First-principles data

With r²SCAN+U, we obtain for Sr$_3$YCo$_2$O$_8$ (Pm) a states at the Fermi level per eV per atom of its element (Sr 4d) of 0.004, a states at the Fermi level per eV per atom of its element (Y 4d) of 0.005, a states at the Fermi level per eV per atom of its element (Co 3d) of 0.14 and a states at the Fermi level per eV per atom of its element (O 2p) of 0.055.

With r²SCAN, we obtain for AgGeS$_2$ (Pmn2$_1$) a wavelength (dip in reflectance) of 430 nm and a reflectance (dip in reflectance) of 24 %.

Calculations on a CdPbAsP(010) slab (Cc) (8.6 Å thick film) with GGA-PBEsol yield a surface electron affinity of 4.5 eV.

Calculations on La3CuSnSe7 (P6_3) (T = 300 K) with r²SCAN+rVV10 yield a median free path (heat carriers) of 44 nm, a median speed (heat carriers) of 2.0 km/s and a median lifetime (heat carriers) of 19 ps.

Calculations on La$_4$Mg$_3$Ga (R$\bar{3}$m) (P = 3 GPa) with PET-OMAD-S (machine-learned potential) yield a lowest optical phonon at the zone centre (negative if imaginary) of 53.46 cm⁻¹.

Calculations on FeRhPt6 (P4/mmm) with r²SCAN + SOC yield an orbital moments (spins along c, Fe) of 0.048 μB, an orbital moments (spins along c, Rh) of 0.017 μB, an orbital moments (spins along a, Fe) of 0.075 μB and an orbital moments (spins along a, Rh) of 0.038 μB.

With revTPSS, we obtain for ScZr$_3$Al$_2$ (P$\bar{4}$m2) a computed band gap of 0.0 eV.

Calculations on Be$_3$MgTe$_4$ (P$\bar{4}$3m) with SCAN0 yield a computed band gap of 3.6 eV.

Calculations on W$_2$CrTe$_4$Se$_2$ (P3m1) (ferromagnetic (0001) sheets with alternating magnetization) with rev-vdW-DF2 (remark: doubtful: the cells may differ in a second way, such as a distortion that only some of them made, so their differences needn't come from the stated change) yield an energy relative to the ferromagnetic start of -0.16 meV per Cr atom.

Calculations on Ti2PSe2 (P63/mmc) with r²SCAN yield a density of 4.75 g/cm³, an energy above competing phases of 26 meV/atom, a cohesive energy of 4.84 eV/atom and a states at Fermi level of 0.48 per eV per atom.

With r²SCAN, we obtain for TaMnGaC (P$\bar{3}$m1) a volume of 13 Å³ per atom.

With r²SCAN, we obtain for Sr$_2$PtAlO$_6$ (R$\bar{3}$m) a states at the Fermi level of 0.20 per eV per atom.

Calculations on CB electrons in MgGeF$_6$ (magnesium hexafluorogermanate) (Fm$\bar{3}$m) with r²SCAN + SOC yield a Seebeck coefficient at 600 K (doping 1e+18 per cm³) of -518 μV/K, a Seebeck coefficient at 600 K (doping 1e+19 per cm³) of -322 μV/K and a Seebeck coefficient at 600 K (doping 1e+20 per cm³) of -142 μV/K.

Calculations on CaAu2GeS4 (I222) with r²SCAN and r²SCAN+rVV10 (remark: signs depend on the cell's orientation) yield an electrons' part of the Pockels coefficient (r41) of 1.02 pm/V, an electrons' part of the Pockels coefficient (r52) of 0.84 pm/V and an electrons' part of the Pockels coefficient (r63) of 0.85 pm/V.

Calculations on LiNbO3-type zinc metastannate (R3c) with r²SCAN yield a rms displacement along one axis at 0 K (Zn) of 0.043 Å, a rms displacement along one axis at 0 K (Sn) of 0.030 Å and a rms displacement along one axis at 0 K (O) of 0.054 Å.

With r²SCAN + SOC, we obtain for SrMnGa$_2$Ge (P4/mmm) a magnetic anisotropy constant of 0.088 MJ/m³ and a magnetic anisotropy energy of 0.058 meV per magnetic atom.

With r²SCAN+rVV10 with HSE06 band edges, we obtain for a tetragonal HfO$_2$ (100)/zinc-blende ZnTe (110) stack a valence offset (film less substrate) of -3.26 eV and a conduction offset (film less substrate) of 1.01 eV.

Calculations on SrPb$_2$NpO$_8$ (Cmmm) with r²SCAN yield an energy above hull of 110 meV/atom, a cohesive energy of 4.89 eV/atom, a density of 7.85 g/cm³ and a formation energy with spin-orbit coupling of -1.989 eV/atom.

Calculations on Ba$_2$Pd$_7$ (R$\bar{3}$m) with r²SCAN yield an interband ε2 (0.5 eV) of 42, an interband ε2 (0.75 eV) of 32, an interband ε2 (1 eV) of 31, an interband ε2 (1.25 eV) of 25, an interband ε2 (1.5 eV) of 25 and an interband ε2 (2 eV) of 18.

With HSE, we obtain for CB electrons in CsDyS$_2$ (P6$_3$/mmc) a Seebeck coefficient at 900 K (doping 1e+18 per cm³) of -652 μV/K, a Seebeck coefficient at 900 K (doping 1e+19 per cm³) of -454 μV/K, a Seebeck coefficient at 900 K (doping 1e+20 per cm³) of -260 μV/K and a Seebeck coefficient at 900 K (doping 1e+21 per cm³) of -93 μV/K.

With r²SCAN+U, we obtain for Cu2Zn3Sb4O16 (P1) a share of the heat-carrying phonons' scattering that is by four-phonon collisions at 300 K by the Boltzmann equation in r2SCAN+U of 16.6 %.

With r²SCAN, we obtain for Fe4Ni5Pt2 (C2/m) a magnetisation of 1.42 T and a spin polarisation at Fermi level of -61 %.

Calculations on the (0001) surface of Sc3NiAl3Ge2 (P-62m) (ending in Al3Ge2 over Sc3Ni) with r²SCAN yield a work function of 4.9 eV.

With r²SCAN, we obtain for VCrMnAl (F$\bar{4}$3m) an electrons per atom (filled shells, V 3d) of 3.9, a band centre from the Fermi level (filled shells, V 3d) of -2.13 eV, an electrons per atom (filled shells, Cr 3d) of 5.2, a band centre from the Fermi level (filled shells, Cr 3d) of -2.18 eV, an electrons per atom (filled shells, Mn 3d) of 5.8 and a band centre from the Fermi level (filled shells, Mn 3d) of -2.61 eV.

Calculations on Sc5CoPd4 (P4/mmm) with r²SCAN yield a plasma frequency of 5.38 eV, a rms Fermi velocity of 5.96 ×10⁵ m/s, a resistivity times mean free path of 10.7 ×10⁻¹⁶ Ω m², a lowest plasma frequency of 4.33 eV, a highest plasma frequency of 5.84 eV and a resistivity times mean free path along best axis of 9.32 ×10⁻¹⁶ Ω m².

With r²SCAN, we obtain for NaNiH3 (Pm-3m) an electron density of states mass of 1.9 m_e, an effective density of conduction states at 300 K of 6.7e+19 per cm³, a distance to the next conduction band of its spin of 4.13 eV, a hole mass of 0.41 m_e, a hole density of states mass of 6.9 m_e and an effective density of valence states at 300 K of 4.6e+20 per cm³.

With PBEsol+U, we obtain for TbOF (Cmme) (using the ErOF cell parameters) a largest spin moment on one atom of 5.877 μB.

Calculations on C$_{16}$H$_{11}$Cl$_2$NOS (P$\bar{1}$) with r²SCAN+rVV10 yield a hole mass (at 3° from the normal to the ac plane) of 22 m_e.

Calculations on Fe$_3$Co$_5$ (P4/mmm) with r²SCAN yield a shear modulus of 104 GPa, a Young's modulus of 266 GPa, a Poisson ratio of 0.28, a density of 8.49 g/cm³, a hydrostatic bulk modulus of 199 GPa and a universal anisotropy index of 0.90.

With r²SCAN+rVV10, we obtain for KPdNpSe$_3$ (Cmcm) a states at the Fermi level of 0.42 per eV per atom.

With r²SCAN, we obtain for WCr2Al (Fm-3m) a magnetisation of 0.64 T and a spin polarisation at Fermi level of -99 %.

Calculations on Ti2Ni2InBi (I-42d) with HSE yield a computed least direct gap of 0.52 eV, a computed band gap with spin-orbit coupling of 0.51 eV and a computed least direct gap with spin-orbit coupling of 0.51 eV.